Computed values

At the r2SCAN+U level, Mg2MnAsO6 [P1] shows a compression modulus of 178 GPa.

According to r2SCAN meta-GGA, orthorhombic AgLaO3 [Pbcm] has a compression modulus of 113 GPa.

At the r2SCAN meta-GGA level, rhombohedral Fe9Ti2Zr [R-3m] shows a compression modulus of 155 GPa.

At the r2SCAN meta-GGA level, Ca2ZnP2 [P21/c] shows a compression modulus of 60 GPa.

According to r2SCAN meta-GGA, orthorhombic Mo3ScB8 [Fmmm] has a compression modulus of 286 GPa.

At the r2SCAN meta-GGA level, orthorhombic Fe2CrB4 [Immm] shows a compression modulus of 247 GPa.

At the r2SCAN meta-GGA level, K4Ge4TaNb3O20 [P21] shows a compression modulus of 66 GPa.

At the DFT (PBEsol) level, rhombohedral Ho2CsTe3 [R3m] shows a compression modulus of 39 GPa.